| compound | symmetry | functional | remark | result |
|---|---|---|---|---|
| Ba₂CuIrO₆ | I4/mmm | r²SCAN shifted to the HSE06 gap | - | computed E_onset − E_g 0.13 eV; optical absorption edge at 10 μm⁻¹ (direct transitions only) 2.27 eV; direct absorption coefficient at 589 nm 7.7 per μm; η_max of an ideal 0.5 μm thick solar cell (direct transitions only) 22.8 % |
| Ba2Ag2F7 | C2/m | r²SCAN shifted to the HSE06 gap | - | computed E_onset − E_g 0.01 eV; optical absorption edge at 10 μm⁻¹ (direct transitions only) 0.91 eV |
| KTaS₅ | P2₁/c | r²SCAN shifted to the HSE06 gap | - | computed E_onset − E_g 0.07 eV; optical absorption edge at 10 μm⁻¹ (direct transitions only) 2.62 eV; direct absorption coefficient at 589 nm 0.00 per μm; η_max of an ideal 0.5 μm thick solar cell (direct transitions only) 12.0 % |
| MnAs₂S₄ | C2/m | r²SCAN+rVV10 shifted to the HSE06 gap | - | computed E_onset − E_g 0.24 eV; optical absorption edge at 10 μm⁻¹ (direct transitions only) 2.61 eV; direct absorption coefficient at 589 nm 6.0 per μm; η_max of an ideal 0.5 μm thick solar cell (direct transitions only) 22.4 % |
| Ba4MnRuO8 | Cmmm | r²SCAN+U shifted to the HSE06 gap | - | computed E_onset − E_g 0.12 eV; optical absorption edge at 10 μm⁻¹ (direct transitions only) 2.79 eV; direct absorption coefficient at 589 nm 1.1 per μm; η_max of an ideal 0.5 μm thick solar cell (direct transitions only) 15.4 % |
| Tl₃Tm₂ScTe₆ | C2/m | r²SCAN+rVV10 shifted to the HSE06 gap | 4f levels left out | computed E_onset − E_g 1.22 eV; optical absorption edge at 10 μm⁻¹ (direct transitions only) 2.47 eV; direct absorption coefficient at 589 nm 1.2 per μm; η_max of an ideal 0.5 μm thick solar cell (direct transitions only) 8.4 % |
| Na₃Sr₃Bi₂Sb | P6̄2m | r²SCAN shifted to the HSE06 gap+SOC | - | computed E_onset − E_g 0.17 eV; optical absorption edge at 10 μm⁻¹ (direct transitions only) 1.84 eV; direct absorption coefficient at 589 nm 25 per μm; η_max of an ideal 0.5 μm thick solar cell (direct transitions only) 22.8 % |
| Na4Sc3VSe8 | R-3m | r²SCAN shifted to the HSE06 gap | - | computed E_onset − E_g 0.02 eV; optical absorption edge at 10 μm⁻¹ (direct transitions only) 3.05 eV; direct absorption coefficient at 589 nm 1.6 per μm; η_max of an ideal 0.5 μm thick solar cell (direct transitions only) 28.7 % |
| Cs2CaTa6Cl18 | R-3 | r²SCAN shifted to the HSE06 gap | - | computed E_onset − E_g 0.01 eV; optical absorption edge at 10 μm⁻¹ (direct transitions only) 2.02 eV; direct absorption coefficient at 589 nm 43 per μm; η_max of an ideal 0.5 μm thick solar cell (direct transitions only) 11.6 % |
| La₂AuGaSe₅ | Cmc2₁ | r²SCAN+rVV10 shifted to the HSE06 gap | - | computed E_onset − E_g 0.37 eV; optical absorption edge at 10 μm⁻¹ (direct transitions only) 2.48 eV; direct absorption coefficient at 589 nm 4.9 per μm; η_max of an ideal 0.5 μm thick solar cell (direct transitions only) 23.9 % |
| Ta₃SeI₄Br₃ | P3m1 | r²SCAN+rVV10 shifted to the HSE06 gap | - | computed E_onset − E_g 0.01 eV; optical absorption edge at 10 μm⁻¹ (direct transitions only) 1.74 eV; direct absorption coefficient at 589 nm 0.76 per μm; η_max of an ideal 0.5 μm thick solar cell (direct transitions only) 30.7 % |
| Rb₃KCu₂Sb₂ | Pm | r²SCAN+rVV10 shifted to the HSE06 gap | - | computed E_onset − E_g 0.43 eV; optical absorption edge at 10 μm⁻¹ (direct transitions only) 2.60 eV; direct absorption coefficient at 589 nm 0.63 per μm; η_max of an ideal 0.5 μm thick solar cell (direct transitions only) 17.4 % |
| KNa₂NbBr₈ | P1̄ | r²SCAN+rVV10 shifted to the HSE06 gap | - | computed E_onset − E_g 0.09 eV; optical absorption edge at 10 μm⁻¹ (direct transitions only) 1.83 eV; direct absorption coefficient at 589 nm 24 per μm; η_max of an ideal 0.5 μm thick solar cell (direct transitions only) 27.4 % |